Calculated properties

ZrTi3Te8 (R-3m) by r2SCAN+D3(BJ) → unit cell volume (hexagonal axes) 1043 Å³, number of atoms in the cell 36
TaTiMo2 (Cmmm) by HISS → cell volume (Z = 2) 129.2 Å³
BeHgGe2As4 (Fmm2) by GGA-PBEsol → cell volume (32 atoms) 712.2 Å³, volume per atom 22.26 Å³
AlIn5P6 (Cm) by GGA-PBE → unit cell volume 608.2 Å³, number of formula units Z 2
Ba2PbO3 (P-1) by r2SCAN+rVV10 → conventional cell volume 240.8 Å³, number of atoms in the cell 12
LaNi2Ga2 (I4/mmm) by LDA → cell volume 166.5 Å³, number of formula units Z 2, volume per atom 16.65 Å³
MgMo2Si2 (P4/mbm) by r2SCAN+SOC → conventional cell volume (10 atoms) 145.0 Å³, volume per atom 14.50 Å³
BaCaHf2O6 (Amm2) by vdW-DF-cx → unit cell volume 281.8 Å³, number of formula units Z 2
PtSi (P4/nmm) by GGA-PBEsol → unit-cell volume 57.30 Å³, number of atoms in the cell 4, volume per atom 14.33 Å³
LiMgP (R-3m) by LAK → volume of the conventional unit cell (hexagonal axes, Z = 6) 324.5 Å³
AuInO2 (P3m1) by GGA-PBE → conventional cell volume (Z = 1) 71.13 Å³, volume per atom 17.78 Å³
Co2Si (dicobalt silicide) (P63/mmc) by GGA-PBE → unit cell volume 63.98 Å³, number of atoms in the cell 6, volume per atom 10.66 Å³
AlP (aluminum phosphide) (R-3m) by GFN1-xTB (tight binding) → conventional cell volume (hexagonal axes, 12 atoms) 273.4 Å³
Ba3ZnO4 (Amm2) by r²SCAN → volume of the unit cell 349.7 Å³, number of formula units Z 2, volume per atom 21.86 Å³
Ga5AlN3Sb3 (Pm) by PET-OMAD-S (machine-learned potential) → volume of the conventional unit cell (12 atoms) 253.0 Å³, volume per atom 21.08 Å³
YSc6AlN8 (Fm-3m) by GGA-PBE → cell volume 739.4 Å³, number of atoms in the cell 64
Ti2N (dititanium nitride) (Fddd) by GGA-PBEsol → unit cell volume (Z = 8) 295.9 Å³
NbTa3O8 (Cm) by r²SCAN → unit-cell volume (24 atoms) 312.1 Å³
MnFeB2 (Pmc21) by r²SCAN → cell volume V (Z = 2) 66.48 Å³, volume per atom 8.310 Å³
KNaIn2I2Br2 (P2/m) by r²SCAN → unit-cell volume 302.5 Å³, number of formula units Z 1, volume per atom 37.82 Å³
SrTmAgSe3 (P21/m) by r2SCAN+rVV10 → unit cell volume (12 atoms) 303.6 Å³
NaVN2 (Fd-3m) by HSE03 → volume of the unit cell (32 atoms) 539.0 Å³
MoZr2N3 (P-3m1) by PBE+rVV10L → cell volume V (Z = 1) 68.17 Å³, volume per atom 11.36 Å³
vacancy-ordered double perovskite rubidium hexabromostannate (Fm-3m) by HSE06 → unit cell volume (36 atoms) 1295 Å³, volume per atom 35.96 Å³
HfGeO4 (hafnium germanate) (Pmmm) by PET-OMAD-S (machine-learned potential) → unit cell volume 132.5 Å³, number of formula units Z 2
Ta5VSe4 (Cmmm) by r2SCAN+rVV10 → cell volume (Z = 2) 376.0 Å³
Nb2RhGa (Pmmm) by r²SCAN → unit cell volume 63.40 Å³, number of formula units Z 1
Heusler TiFe2Sn (Fm-3m) by LDA → conventional cell volume (Z = 4) 205.7 Å³
TaAl2F8 (C2/m) by r2SCAN+rVV10 → volume of the conventional unit cell (22 atoms) 344.8 Å³
RhPt5Ge2 (P21/m) by r²SCAN → conventional cell volume 241.3 Å³, number of atoms in the cell 16, volume per atom 15.08 Å³
TaCoSi (F-43m) by LDA → volume of the conventional unit cell 169.7 Å³, number of formula units Z 4
δ-WN (P-6m2) by r²SCAN → volume of the unit cell 20.37 Å³, number of atoms in the cell 2